DFT results

Formula	Space group	Case	Method	Result
Ag2Sn3Se6	C2/m	-	r²SCAN	minimum Sn–Se interatomic distance 2.78 Å; minimum Ag–Se interatomic distance 2.79 Å
IrSn	P-3m1	Y replacing Ir (Y_Ir), 1 in 18	r²SCAN	electronic density of states near the Fermi level (within about 0.4 eV) 0.409 states/eV per atom
LaYCuSi3	Fmmm	(010) surface, ending in CuSi3 over LaY	r²SCAN	vacuum work function 5.00 eV
Sc3Ru4Sn(111) slab	P4/mmm	-	r²SCAN	surface energy γ 2.01 J m-2
In2Ga2S3Se	P3m1	-	DFT-LDA	lowest Γ-point phonon frequency excluding acoustic modes (imaginary reported as negative) 18.66 cm⁻¹
Mg6In2N	P4/mmm	-	GGA-PBEsol	compression modulus 55 GPa
Nb5Si3	I4/mcm	-	r²SCAN	minimum Grüneisen parameter of zone-center modes above 50 cm⁻¹ 1.01; −∂ln ω/∂ln V of the highest-frequency phonon at Γ 1.41; pressure derivative of the highest zone-centre vibrational frequency 3.29 cm⁻¹ per GPa; highest Γ-point phonon frequency without LO–TO splitting 476 cm⁻¹; pressure derivative of the highest Raman-active phonon frequency 3.29 cm⁻¹ per GPa; bulk modulus B under hydrostatic conditions 204 GPa
Sr2RuFeO6	C2/m	-	HSE	mean atomic volume 12.0 Å³/atom
cubic SrPd2(111)/cubic Pt(111)	-	-	r2SCAN+rVV10	interface separation energy 2.92 J m-2; d_min (film–substrate) 2.72 Å; ΔΦ (SrPd2 relative to Pt) -2.98 eV
Ta2Nb4Mo	P-1	-	r²SCAN	modulus of rigidity (G) 38.7 GPa; Young modulus 109 GPa; ν 0.41; calculated density 11.2 g cm⁻³; bulk modulus 193 GPa; universal anisotropy index A^U 1.1
ordered Mg0.5Hg0.5Te	C2/c	-	r2SCAN+rVV10 shifted to the HSE06 gap	refractive index in the long-wavelength limit 2.92; ion-clamped dielectric constant 8.53; index of refraction n for 589 nm light 3.48; optical anisotropy Δn in the long-wavelength limit 0.512; birefringence at 589 nm 0.940; direct optical absorption onset E_onset at 1 μm⁻¹ 2.25 eV
MgLaLuSiO6	R3	-	WC	enthalpy of formation -3.28 eV atom⁻¹